DFT-PBEsol gives TiPdNiSn (space group F4̄3m, no. 216) a unit cell volume of 241.5 Å³, a number of atoms in the cell of 16 and a volume per atom of 15.09 Å³. DFT (r2SCAN) predicts that YScCu₂Ge₂ (space group P3̄m1, no. 164) has a unit cell volume (Z = 1) of 106.2 Å³ and a volume per atom of 17.70 Å³. r2SCAN+rVV10 gives MoPt₂Se₄Te₂ (space group C2/m, no. 12) a unit cell volume (18 atoms) of 419.2 Å³ and a volume per atom of 23.29 Å³. DFT (r2SCAN) gives In4GaAs5 (space group I-4) a unit cell volume of 544.7 Å³ and a number of atoms in the cell of 20. vdW-DF3-opt2 predicts that ErPt₂ (space group Fd3̄m, no. 227) has a unit cell volume of 438.7 Å³ and a number of formula units Z of 8. PET-MAD-S 1.6 (machine-learned potential) predicts that Pb₄GeTe₅ (space group I4, no. 79) has a cell volume V of 677.0 Å³ and a number of atoms in the cell of 20. r2SCANh gives half-Heusler TiPtSn a cell volume of 234.8 Å³ and a number of formula units Z of 4. r2SCAN+rVV10 predicts that K₂Sn(OH)₆ (space group R3̄, no. 148) has a cell volume V (hexagonal axes, 45 atoms) of 457.2 Å³ and a volume per atom of 10.16 Å³. DFT (r2SCAN) gives GeSi₂N₄ (space group P2₁/m, no. 11) a conventional cell volume of 154.4 Å³ and a number of formula units Z of 2. DFT (r2SCAN) gives YHfAu₆ (space group P2₁/m, no. 11) a volume of the conventional unit cell (Z = 2) of 301.8 Å³ and a volume per atom of 18.86 Å³. SevenNet-l3i5 (machine-learned potential) predicts that AlNbCSi (space group R3m) (remark: doubtful: it relaxed to a cell whose proportions differ from the given one's by over 8%) has a unit cell volume (hexagonal axes, 12 atoms) of 158.9 Å³. SCAN predicts that C15 LuRh2 (space group Fd-3m) has a unit cell volume (24 atoms) of 400.8 Å³.